Within r²SCAN+rVV10 with HSE06 band edges, Pnma HfSi(210) on R-3 CaPtF6(10-11) (remark: this method failed a lab check: a barrier's change between two metals on one substrate) is found to have a barrier height Φ_Bn of 1.83 eV and a barrier height Φ_Bp of 2.82 eV.

Within r²SCAN+rVV10 with HSE06 band edges, the V (110)–SrO-terminated SrTiO3 (001) interface is found to have a barrier height Φ_Bn of 0.0441 eV.

Within r²SCAN+rVV10 with HSE06 band edges, a TiAl3 (001) (I4/mmm) contact to Cu3NbS4 (100) (P-43m) (remark: this method failed a lab check: a barrier's change between two metals on one substrate) is found to have a barrier height Φ_Bn of 0.819 eV and a barrier height Φ_Bp of 1.76 eV.

Within r²SCAN with hybrid band edges, a GaN channel with an Al0.8Ca0.2O1.4 dielectric (remark: a learned potential made the glass; this method failed a lab check: barrier for electrons) is found to have an electron barrier height of 2.54 eV.